Q: What does DFT-LDA give for AlLiSe2 in I-42d?
A: The unit cell volume is 354.8 Å³ and the number of formula units Z is 4.

Task: estimate the GGA-PBE result for NiMo4Zr9 in P6_3/mmc.
Answer: volume of the unit cell (Z = 2) 566.7 Å³

Task: estimate the r²SCAN result for ZrTiO4 in I-4m2.
Answer: unit cell volume 154.3 Å³ and number of atoms in the cell 12

Q: What does r²SCAN give for YGaO3 in R3c?
A: The unit cell volume (hexagonal axes) is 337.8 Å³ and the number of atoms in the cell is 30.

Q: What does DFT-LDA give for SnAu4Pd in C2/m?
A: The unit-cell volume is 205.5 Å³ and the number of atoms in the cell is 12.

Task: estimate the PET-MAD-S 1.6 (machine-learned potential) result for IrFr3F6 in Fm-3m.
Answer: cell volume V 909.7 Å³ and number of formula units Z 4

Q: What does LAK give for β-Mg2Si?
A: The unit cell volume (12 atoms) is 251.8 Å³.

Task: estimate the PBE+U result for Ru3Gd2Ge5 in Ibam.
Answer: cell volume 723.2 Å³, number of atoms in the cell 40 and volume per atom 18.08 Å³